First-principles data

tetragonal MgCoIn4 [No. 140] by r2SCAN meta-GGA → net magnetic moment 0.00 μB/atom